Simulation summary

Q: What does r2SCAN meta-GGA give for BaIn2(P2O7)2 [C2/c]?
A: The formation energy relative to the convex hull is 0.0 meV atom⁻¹, the cohesive energy per atom is 5.35 eV atom⁻¹ and the ρ is 4.21 g/cm³.

Q: What does DFT (PBEsol) give for rock-salt TiN [Fm-3m]?
A: The ρ is 5.53 g/cm³, the E_hull (compound itself excluded from the hull) is -76 meV atom⁻¹ and the electronic DOS g(EF) is 0.40 per eV per atom.
Experiment gives TiN (Fm-3m) a density of 5.4 g/cm³ (face-centred cubic, 298 K).

Q: What does r2SCAN meta-GGA give for InHg2Au2PdLa3 [#38]?
A: The mean Bader basin volume V_Bader of La is 22.5 Å3, the mean Bader basin volume V_Bader of Pd is 21.5 Å3, the mean Bader basin volume V_Bader of Au is 28.5 Å3, the mean Bader basin volume V_Bader of Hg is 26.8 Å3 and the mean Bader basin volume V_Bader of In is 23.8 Å3.

Task: estimate the r2SCAN+U result for Sm2NiMnO6 [P21/c].
Answer: Sm-projected mean phonon frequency 137 cm⁻¹, Ni-projected mean phonon frequency 240 cm⁻¹, Mn-projected mean phonon frequency 350 cm⁻¹ and O-projected mean phonon frequency 429 cm⁻¹